DFT-PBEsol run on ZnPbTe2 (#166) finished: unit cell volume (hexagonal axes, 12 atoms) = 331.3 Å³, volume per atom = 27.61 Å³
DFT-PBEsol run on Zn4CoRu3La2 (#115) finished: volume of the conventional unit cell = 176.6 Å³, number of atoms in the cell = 10, volume per atom = 17.66 Å³
r2SCAN+U run on Ni2WO6 (#60) finished: unit cell volume (Z = 4) = 391.0 Å³
PET-OMat-S (machine-learned potential) run on Ag2ZnSiTe3S (#1) finished: unit-cell volume = 224.8 Å³, number of atoms in the cell = 8
DFT-PBEsol run on Ni2LaP2 (#139) finished: unit cell volume = 149.1 Å³, number of atoms in the cell = 10
DFT-r2SCAN run on Cu2Sr3O4 (#63) finished: unit cell volume (Z = 16) = 2144 Å³
Stillinger-Weber (force field) run on Zn4CdSe4Te (#5) finished: unit cell volume = 496.3 Å³, number of atoms in the cell = 20
r2SCAN+D3(BJ) run on ZnNS3 (#12) finished: unit-cell volume (20 atoms) = 339.3 Å³, volume per atom = 16.96 Å³
DFT-PBEsol run on CoAuP (#129) finished: cell volume V = 81.09 Å³, number of formula units Z = 2
DFT-r2SCAN run on IrCsO4 (#88) finished: volume of the conventional unit cell = 516.0 Å³, number of atoms in the cell = 24
DFT-r2SCAN run on CoNb (#51) finished: cell volume = 55.65 Å³, number of atoms in the cell = 4
DFT-r2SCAN run on Hf2N (#136) finished: cell volume V = 92.16 Å³, number of formula units Z = 2